Calculated properties

Within r2SCAN+U+rVV10, KCdCo2Cl8 [P-1] is found to have a spacing between the uppermost valence band and the next one of like spin of 0.10 eV.

Within r2SCAN+rVV10, Hf2KS4 [#10] is found to have an Im ε_inter at ħω = 3 eV of 7.9 and an Im ε_inter at ħω = 5 eV of 3.0.

Within r2SCAN meta-GGA, Au3Cu on AlN(0001) is found to have an interfacial energy per unit area (γ_int) of 1.70 J m-2.

Within r2SCAN+rVV10, Ag4GeSb3Te8 [#166] is found to have an Ag 4d PDOS at E_F (states/eV/Ag atom) of 0.072, a Ge 4s PDOS at E_F (states/eV/Ge atom) of 0.18, a Ge 4p PDOS at E_F (states/eV/Ge atom) of 0.047, a Sb 5s PDOS at E_F (states/eV/Sb atom) of 0.11, a Sb 5p PDOS at E_F (states/eV/Sb atom) of 0.12 and a Te 5s PDOS at E_F (states/eV/Te atom) of 0.009.